DFT results

Crystal & Space group & Theory & Remark & Result \\
\hline
Na$_{2}$MgGeS$_{4}$ & Pc & r2SCAN & - & unit cell volume 391.2 Å³; number of atoms in the cell 16 \\
Hf$_{3}$TaC$_{2}$N$_{2}$ & P4/mmm & HSE06 & - & unit cell volume 93.16 Å³; number of formula units Z 1 \\
TaNb6Zn & Pm-3 & HSE06 & - & unit cell volume (8 atoms) 141.2 Å³ \\
GaAl3As3Sb & R3m & PET-OMat-S (machine-learned potential) & - & unit cell volume (hexagonal axes) 604.6 Å³; number of formula units Z 3 \\
RuPd & P4/mmm & SevenNet-0 (machine-learned potential) & doubtful: it relaxed to a cell whose proportions differ from the given one's by over 8% & unit cell volume 29.32 Å³; number of atoms in the cell 2 \\
Th$_{2}$Zr$_{3}$Pt$_{3}$ & Cmcm & r2SCAN & - & unit cell volume 721.9 Å³; number of formula units Z 4 \\
Cs3KSe4 & Immm & r2SCAN+rVV10 & - & unit cell volume 665.0 Å³; number of formula units Z 2 \\
Al$_{2}$SbBi & P$\bar{4}$m2 & LDA & - & unit cell volume (Z = 1) 118.6 Å³; volume per atom 29.64 Å³ \\
Al$_{7}$Te$_{10}$ & R32 & r2SCAN+rVV10 & - & unit cell volume (hexagonal axes, 102 atoms) 3279 Å³; volume per atom 32.15 Å³ \\
MgCu2 & Fd-3m & r2SCAN & - & unit cell volume 337.0 Å³; number of atoms in the cell 24; volume per atom 14.04 Å³ \\
dizirconium silicide & I4/mcm & mBEEF & - & unit cell volume (Z = 4) 230.0 Å³ \\
TiZn$_{2}$Al & P4/mmm & r2SCAN & - & unit cell volume 59.00 Å³; number of formula units Z 1 \\
Ni2In-type CaH2 & P63/mmc & PBE & - & unit cell volume 67.17 Å³; number of formula units Z 2 \\
YTa$_{3}$Al$_{8}$ & R3m & optB88-vdW & - & unit cell volume (hexagonal axes, Z = 3) 613.8 Å³ \\
Zr$_{3}$Rh$_{5}$Si$_{2}$ & P4/mbm & r2SCAN & - & unit cell volume 318.2 Å³; number of atoms in the cell 20 \\
HfTaCr$_{4}$ & F$\bar{4}$3m & MACE-MPA-0 (machine-learned potential) & - & unit cell volume 349.0 Å³; number of formula units Z 4; volume per atom 14.54 Å³ \\
Eu$_{3}$Rh$_{4}$Pb$_{13}$ & Pm$\bar{3}$n & r2SCAN & - & unit cell volume (Z = 2) 1037 Å³; volume per atom 25.93 Å³ \\
wurtzite aluminum phosphide & P6$_{3}$mc & PBEsol & - & unit cell volume (4 atoms) 81.88 Å³ \\
zincblende gallium phosphide & F$\bar{4}$3m & PBE & - & unit cell volume (Z = 4) 170.4 Å³ \\
LiIn$_{3}$AlGeSb$_{3}$ & P1 & r2SCAN & - & unit cell volume 263.4 Å³; number of atoms in the cell 9 \\
WSi2 & C2/m & PBEsol & - & unit cell volume 400.5 Å³; number of formula units Z 10 \\
A15 Nb$_{3}$Pb & - & PBEsol & - & unit cell volume 149.1 Å³; number of formula units Z 2 \\
Ba$_{2}$RhZnSe$_{6}$ & Fm$\bar{3}$m & MACE-MPA-0 (machine-learned potential) & - & unit cell volume (40 atoms) 1053 Å³ \\
Ga$_{6}$AlN$_{2}$Sb$_{5}$ & Cm & PET-OMat-S (machine-learned potential) & - & unit cell volume 659.4 Å³; number of formula units Z 2 \\
Pd$_{2}$In$_{3}$ & P$\bar{3}$m1 & r2SCAN & - & unit cell volume (5 atoms) 99.80 Å³ \\
MgOsO$_{4}$ & P2$_{1}$/c & r2SCAN & - & unit cell volume (12 atoms) 129.7 Å³ \\
Co$_{2}$CuNiP$_{2}$ & P$\bar{4}$m2 & PET-OMat-S (machine-learned potential) & - & unit cell volume 67.12 Å³; number of formula units Z 1; volume per atom 11.19 Å³ \\
vanadium(III) bromide & C2/m & r2SCAN+U & - & unit cell volume (Z = 4) 473.8 Å³ \\
Nb$_{4}$Ge$_{3}$C & P$\bar{4}$3m & PET-MAD-S 1.6 (machine-learned potential) & - & unit cell volume 171.4 Å³; number of formula units Z 1 \\
KRhSSe & R3m & r2SCAN & - & unit cell volume (hexagonal axes, 12 atoms) 259.6 Å³ \\
WCo$_{2}$Ni & I$\bar{4}$m2 & r2SCAN & - & unit cell volume 93.35 Å³; number of formula units Z 2 \\
Ni$_{2}$CuAl & I4/mmm & LDA & - & unit cell volume (Z = 2) 86.48 Å³; volume per atom 10.81 Å³ \\